Calculated properties

compound, space group, theory, remark, result
Rh4AgIn5, R-3m, r2SCAN, -, net magnetic moment 0.00 μB per formula unit
PbSe, I41/amd, r2SCAN+rVV10, -, total magnetic moment per formula unit 0.00 μB
CrV2(PO4)3, C2/c, r2SCAN+U, -, total magnetic moment per formula unit 0.00 μB
Fe10O13(OH)2Br2, C2, r2SCAN+U+rVV10, -, magnetic moment 0.00 μB per formula unit
YbCrMnP2, I-4m2, r2SCAN, -, total magnetic moment 0.86 μB per formula unit
Sc2Cu, I4/mcm, PBE, -, total magnetization 1.09 μB per formula unit
TlPbSb, P-6m2, LDA, -, total spin moment 0.00 μB per formula unit
K2HfRuO6, Fm-3m, r2SCAN, "doubtful: the cells may be in different spin or electronic states, so their differences needn't come from the stated change; another spin order may be lower", total spin moment 1.99 μB/formula unit
Fe2Ni9As, P4/mmm, PBEsol, another spin order may be lower, net magnetic moment 10.16 μB/formula unit
SnGeTe2, Pm, r2SCAN+rVV10, -, total magnetization 0.00 μB per formula unit
LiSiS2, P2/c, r2SCAN+rVV10, -, magnetic moment 0.00 μB/formula unit
Ni3CuZn4, I4/mmm, r2SCAN, -, net magnetic moment 0.00 μB/formula unit
AlCo3, R-3m, PBEsol, another spin order may be lower, M_tot per f.u. 3.65 μ_B
BaAu2O4, Cmmm, r2SCAN, -, magnetic moment per formula unit 0.00 μB
dioptase (CuSiO3·H2O), -, r2SCAN, in its own antiferromagnetic order, total spin moment 0.00 μB/formula unit
AgTiTaO5, C2/m, r2SCAN, -, magnetic moment 0.00 μB/formula unit
CsCdSb, P213, r2SCAN+rVV10, -, total spin moment per formula unit 0.00 μB
LiCoRhF6, P42nm, r2SCAN, other calculations of this phase find no net moment, magnetic moment 3.00 μB/formula unit
IrCo2Ni, P3m1, PBE, another spin order may be lower, net moment per formula unit 4.29 μB
Mg2Ni3O8, C2/m, r2SCAN+U, -, magnetic moment 0.00 μB per formula unit
Sc2Ir5BeB2, P4/mbm, r2SCAN, -, magnetic moment per formula unit 0.00 μB
Sr2Mg(BO3)2, C2/m, PBE, -, total magnetic moment 0.00 μB/formula unit
Sc12Co6Sn, Im-3, r2SCAN, -, net moment 0.47 μB/formula unit
FePd4Au, Pmmm, v2-sregTM, -, net moment per formula unit 4.1 μB